DFT results

With r2SCAN, we obtain for Lu2Ag2In in P4/mbm a volume of the conventional unit cell of 224.7 Å³ and a number of formula units Z of 2.

Calculations on ZrTa2C3 in Immm with vdW-DF-cx yield a volume of the conventional unit cell of 138.7 Å³ and a number of formula units Z of 2.

Calculations on Hf6CrSn2 in P-62m with r2SCAN yield a volume of the conventional unit cell of 190.6 Å³ and a number of atoms in the cell of 9.

With r2SCAN, we obtain for GdTaGe in P4/nmm a volume of the conventional unit cell of 128.5 Å³ and a number of atoms in the cell of 6.

With r2SCAN, we obtain for TiGaAl2 in P4/mmm a volume of the conventional unit cell of 61.16 Å³ and a number of atoms in the cell of 4.

With r2SCAN+rVV10, we obtain for Ba3SnO4 in I4/mmm a volume of the conventional unit cell of 311.4 Å³ and a number of atoms in the cell of 16.

With PET-MAD-S 1.6 (machine-learned potential), we obtain for CdZn3STe3 in R3m a volume of the conventional unit cell (hexagonal axes, 24 atoms) of 662.5 Å³.

With r2SCAN, we obtain for CaMg3H8 in Immm a volume of the conventional unit cell of 271.3 Å³ and a number of atoms in the cell of 24.

With PBEsol, we obtain for Ti3Mn3InAs in Amm2 (remark: doubtful) a volume of the conventional unit cell (16 atoms) of 231.1 Å³.

With HSE06, we obtain for MoIr2Rh4Ga in P4/mmm a volume of the conventional unit cell (Z = 1) of 110.5 Å³.

With r2SCAN, we obtain for Ho2ThAsSe2 in Immm a volume of the conventional unit cell of 295.3 Å³ and a number of formula units Z of 2.

Calculations on CrO(OH)2 in P1 with r2SCAN yield a volume of the conventional unit cell (12 atoms) of 94.20 Å³ and a volume per atom of 7.850 Å³.

With HISS, we obtain for NiPd3In2 in P-3m1 a volume of the conventional unit cell (6 atoms) of 94.69 Å³.

With r2SCAN+U, we obtain for Tl3Zn2VF9 in P-3m1 a volume of the conventional unit cell (15 atoms) of 213.5 Å³ and a volume per atom of 14.23 Å³.

Calculations on Ge3STe2 in Cm with PET-OMat-S (machine-learned potential) yield a volume of the conventional unit cell of 314.1 Å³ and a number of formula units Z of 2.

Calculations on Cd4ZnTe5 in R3m with r2SCANh+SOC yield a volume of the conventional unit cell (hexagonal axes) of 1012 Å³ and a number of formula units Z of 3.